Computed values

Q: What does DFT (PBE) give for LiS₃Ta [No. 161]?
A: The volume of the conventional unit cell (hexagonal axes) is 580.7 Å³ and the number of formula units Z is 6.

Q: What does DFT (PBEsol) give for N₃VW₂ [No. 71] (remark: not the ground state)?
A: The conventional cell volume is 115.5 Å³, the number of atoms in the cell is 12 and the volume per atom is 9.624 Å³.

Q: What does DFT (r2SCAN) give for FeGaMn [No. 194]?
A: The unit cell volume is 79.92 Å³ and the number of atoms in the cell is 6.

Task: estimate the DFT (r2SCAN) result for Ag₂LaSe₆Sr₂Y [No. 8].
Answer: cell volume 652.3 Å³, number of atoms in the cell 24 and volume per atom 27.18 Å³

Q: What does DFT (r2SCAN) give for Al₄AuPd₃Y₂ [No. 115]?
A: The unit cell volume is 186.8 Å³, the number of atoms in the cell is 10 and the volume per atom is 18.68 Å³.

Task: estimate the r2SCAN+SOC result for GaPd₂Sc₃Zn₃ [No. 174].
Answer: volume of the conventional unit cell 154.4 Å³, number of atoms in the cell 9 and volume per atom 17.15 Å³

Task: estimate the DFT (PBEsol) result for Ti7Pb [I4/mmm].
Answer: unit-cell volume (Z = 2) 277.9 Å³

Task: estimate the DFT (r2SCAN) result for Cd₂SSe₃Te₆Zn₈ [No. 6].
Answer: unit cell volume 540.6 Å³ and number of atoms in the cell 20

Q: What does DFT (r2SCAN) give for Ba4UN4 [C2/m]?
A: The unit-cell volume (18 atoms) is 481.3 Å³ and the volume per atom is 26.74 Å³.

Q: What does DFT (r2SCAN) give for Y16SnRu15O48 [P-1]?
A: The unit-cell volume (Z = 1) is 920.8 Å³.

Q: What does DFT (r2SCAN) give for hcp Ru [P63/mmc]?
A: The volume of the conventional unit cell (2 atoms) is 27.09 Å³ and the volume per atom is 13.55 Å³.

Q: What does DFT (r2SCAN) give for AlN [No. 160]?
A: The volume of the unit cell (hexagonal axes) is 312.1 Å³ and the number of atoms in the cell is 30.

Task: estimate the DFT (r2SCAN) result for BCo₂Ta [No. 14].
Answer: unit-cell volume 168.3 Å³ and number of formula units Z 4

Task: estimate the vdW-DF-cx result for empressite (AgTe).
Answer: volume of the unit cell 795.5 Å³ and number of atoms in the cell 32

Q: What does DFT (PBEsol) give for CdSeTeZn [No. 160]?
A: The cell volume V (hexagonal axes) is 270.3 Å³ and the number of formula units Z is 3.

Task: estimate the HSE06+D3 result for AsSe2 [C2].
Answer: unit cell volume 661.4 Å³ and number of atoms in the cell 24